Compound, Space group, Method, Result
CrP4, C2/c, PBE0, cell volume 313.4 Å³; number of atoms in the cell 20; volume per atom 15.67 Å³
Ag2ClBr, Imma, PET-MAD-S 1.6 (machine-learned potential), cell volume 731.5 Å³; number of formula units Z 8
rhombohedral B4PAsBi2, R3m, DFT-r2SCAN, "cell volume (hexagonal axes, 24 atoms) 395.3 Å³; volume per atom 16.47 Å³"
Mo2RhCo, Pmmm, DFT-HSE06, cell volume 53.65 Å³; number of formula units Z 1; volume per atom 13.41 Å³